DFT results

## pyrite-type ruthenium(IV) oxide
HSE06+D3 results
remark: in its own antiferromagnetic order
net magnetic moment: 0.00 μB per formula unit

## PbTcO$_3$ in #74
PBEsol results
net magnetic moment: 0.00 μB per formula unit

## MgSc2WO4N2 in P1
r2SCAN results
net magnetic moment: 0.00 μB per formula unit

## Co$_4$Ni$_3$Pt in #10
PBEsol results
remark: another spin order may be lower
net magnetic moment: 8.93 μB per formula unit

## ilmenite FeTiO3 in R-3
rVV10 results
net magnetic moment: 4.0 μB per formula unit

## RhPtIn in #62
PBE results
net magnetic moment: 0.00 μB per formula unit

## NiCr$_2$S$_4$ in #227
PBEsol results
remark: doubtful
net magnetic moment: 4.18 μB per formula unit

## ZrVP in #139
r2SCAN results
remark: the magnetic order is undecided
net magnetic moment: 0.00 μB per formula unit